Calculated properties

Compound  Space group  Theory  Result
FeZrO3  R-3, no. 148  r2SCAN+rVV10  unit cell volume (hexagonal axes, Z = 6) 348.3 Å³
InAl2As3  I-4m2, no. 119  SCAN  volume of the conventional unit cell (Z = 2) 293.6 Å³; volume per atom 24.46 Å³